Computed values

When FrLi2Te2 (P4/nmm) is calculated with r²SCAN+rVV10, the cell volume V is 299.3 Å³ and the number of formula units Z is 2.

We ran PET-MAD-S 1.6 (machine-learned potential) on Be4NaAs3 (P4/mmm) and found that its cell volume (Z = 1) is 130.9 Å³.

When GeSi3 (R3) is calculated with PBEsol, the volume of the conventional unit cell (hexagonal axes) is 742.3 Å³, the number of formula units Z is 9 and the volume per atom is 20.62 Å³.

We ran GFN1-xTB (tight binding) on SiGe (P-3m1) and found that its conventional cell volume is 185.5 Å³ and its number of formula units Z is 4.

We ran PBEsol on Cu2LaO4 (I41/a) and found that its cell volume V is 331.5 Å³ and its number of formula units Z is 4.

When Na2SO3 (P-3) is calculated with PBEsol, the cell volume V (Z = 2) is 158.3 Å³.

We ran PBE on TiMo2Si2C5 (R3m) and found that its unit-cell volume (hexagonal axes) is 357.6 Å³, its number of formula units Z is 3 and its volume per atom is 11.92 Å³.

We ran r²SCAN+U on PuNi3Cs2F12 (C2/m) and found that its unit cell volume (Z = 2) is 594.7 Å³.

We ran PBEsol on TaNb4W5 (P4/mmm) and found that its cell volume (10 atoms) is 164.8 Å³ and its volume per atom is 16.48 Å³.

When Hg3S3O4 (R3m) is calculated with rev-vdW-DF2, the conventional cell volume (hexagonal axes, 30 atoms) is 715.5 Å³.

We ran r²SCAN on Al (Fm-3m) and found that its cell volume V (4 atoms) is 63.72 Å³.

We ran r²SCAN on Ca4N3 (Fd-3m) and found that its cell volume V is 1033 Å³ and its number of atoms in the cell is 56.

When In2TiLi (P4/mmm) is calculated with r²SCAN, the conventional cell volume is 74.32 Å³, the number of formula units Z is 1 and the volume per atom is 18.58 Å³.

When Ca2BaPSb (P4mm) is calculated with SevenNet-l3i5 (machine-learned potential), the cell volume is 197.3 Å³ and the number of formula units Z is 1.

When Ti2Sb3S4 (P-1) is calculated with r²SCAN+D4, the unit cell volume (Z = 4) is 868.7 Å³.

When B2CS (I-42d) is calculated with LAK, the unit cell volume (16 atoms) is 142.8 Å³.

When VSe (Pnma) is calculated with AM05, the cell volume (Z = 4) is 121.2 Å³ and the volume per atom is 15.15 Å³.

When Rh2HfY2 (P4/mbm) is calculated with r²SCAN, the cell volume V (Z = 2) is 215.9 Å³.

When krypton (Fm-3m) is calculated with HSE06+D3, the volume of the unit cell is 225.6 Å³ and the number of atoms in the cell is 4.

We ran r²SCAN on ThAgLiRb2O4 (Cm) and found that its conventional cell volume is 318.2 Å³ and its number of formula units Z is 2.

We ran r²SCAN on CrMg2LaH8 (P-3m1) and found that its unit-cell volume (12 atoms) is 114.4 Å³.

When BaP2HfO6 (R-3) is calculated with HSE06, the cell volume V (hexagonal axes) is 450.1 Å³, the number of formula units Z is 3 and the volume per atom is 15.00 Å³.

When GaPd2Sc3 (P4/mmm) is calculated with vdW-DF3-opt1, the conventional cell volume is 106.1 Å³ and the number of formula units Z is 1.

We ran PBEsol on rock salt barium monoxide (Fm-3m) and found that its cell volume (8 atoms) is 167.4 Å³.

When Ta7O13N3 (R3m) is calculated with HSE06, the volume of the conventional unit cell (hexagonal axes) is 1816 Å³ and the number of atoms in the cell is 69.

We ran PBE on SnAlZn6 (R-3m) and found that its volume of the unit cell (hexagonal axes) is 434.2 Å³, its number of atoms in the cell is 24 and its volume per atom is 18.09 Å³.

When Li2KCs3P2 (Pm) is calculated with r²SCAN, the cell volume V is 270.0 Å³ and the number of formula units Z is 1.

We ran SevenNet-l3i5 (machine-learned potential) on HfZrO4 (P-4m2) and found that its cell volume V (6 atoms) is 69.07 Å³.

When CsCl-type MgY is calculated with PET-OMat-S (machine-learned potential), the unit cell volume (2 atoms) is 54.76 Å³.

We ran r²SCAN on Al2Ru6Nb3Ti (P-3m1) and found that its unit cell volume is 177.0 Å³, its number of formula units Z is 1 and its volume per atom is 14.75 Å³.

We ran r²SCAN on thorium nitride iodide (P4/nmm) and found that its unit cell volume (6 atoms) is 164.5 Å³.

When Bi2Ru4Zr3Np3 (P4/mmm) is calculated with PBE, the cell volume is 254.2 Å³ and the number of atoms in the cell is 12.